DFT results

a (100)-oriented rock-salt magnesium monoxide surface was studied in DFT-r2SCAN, where its surface IP equals 5.44 eV. In experiments on the (100) surface of MgO (Fm-3m), the surface ionisation energy is 6.7 eV (rock-salt, (100) face).

Within DFT-HSE06, a (101)-oriented tetragonal MgZn2BeO4 surface in I-42m (outermost layer a half layer of Be, subsurface O, from the bulk band edges) is found to have a surface IP of 7.31 eV.

a (001)-oriented monoclinic Ag2Ga2TeS3 surface in C2 (outermost layer Ag, subsurface Te, from the bulk band edges) was studied in DFT-HSE06, where its surface IP equals 5.85 eV.

Within DFT-HSE06, a (0001)-oriented rhombohedral GeAs2Te4 surface in R-3m (outermost layer Te, subsurface As, from the bulk band edges) is found to have a surface IP of 4.65 eV.

Within r²SCAN+rVV10, a (10-11)-oriented trigonal Ca7Mg2Sb2Te6 surface in P-3m1 is found to have a surface IP of 5.03 eV.

Within DFT-HSE06, a (100)-oriented monoclinic K2CdSbH surface in P21/m (14.1 Å film) is found to have a surface IP of 2.20 eV.

a (10-10)-oriented hexagonal Al5C3N surface in P63/mmc (outermost layer Al3C2, subsurface Al4C2N2, from the bulk band edges) was studied in DFT-r2SCAN, where its surface IP equals 4.80 eV.

Within DFT-PBEsol, a (010)-oriented monoclinic CdHgZn2Te4 surface in Cm (8.8 Å film) is found to have a surface IP of 5.24 eV.

Within DFT-r2SCAN, a (010)-oriented monoclinic AgCu2AlGeS5 surface in Cc is found to have a surface IP of 5.40 eV.

a (10-10)-oriented trigonal MgZn4O5 surface in P3m1 (outermost layer Mg2Zn3O5, subsurface Zn5O5, from the bulk band edges) was studied in DFT-r2SCAN, where its surface IP equals 5.61 eV.

Within r²SCAN+U, a (010)-oriented Tutton salt Rb2Ni(SeO4)2·6H2O surface (outermost layer O, subsurface OH, from the bulk band edges) is found to have a surface IP of 6.84 eV.

Within DFT-r2SCAN, the (11-20) surface of KCaBe2(BO3)2F in P-31c (ending in O over O and O, from the bulk band edges) is found to have a surface IP of 7.78 eV.

Within DFT-HSE06, the (100) surface of BaMg2O3 in Immm (7.1 Å film) is found to have a surface IP of 5.37 eV.

The (10-1) surface of K3NdV2O8 in P21/m (ending in KO3 over KV, from the bulk band edges) was studied in DFT-r2SCAN (remark: 4f levels left out), where its surface IP equals 5.87 eV.

The (10-10) surface of CaAgSb in P63mc (ending in half a plane of Ca over AgSb, from the bulk band edges) was studied in r²SCAN+rVV10, where its surface IP equals 2.05 eV.

a (101)-oriented chalcopyrite-ordered Ga2SbAs surface (outermost layer a half layer of Ga, subsurface Sb, from the bulk band edges) was studied in r²SCAN+rVV10, where its surface IP equals 4.81 eV.